Simulation summary

Hf2IrB2 in P4/mbm
functional: r²SCAN
volume of the unit cell: 128.4 Å³
number of formula units Z: 2

Rh in Fm-3m
functional: PBE
cell volume: 56.17 Å³
number of atoms in the cell: 4

Ti2FePtSb2 in I-42d
functional: HSE06
unit cell volume (24 atoms): 430.0 Å³
volume per atom: 17.92 Å³

Be10ZnCdO12 in P1
functional: PBE
unit cell volume (24 atoms): 194.7 Å³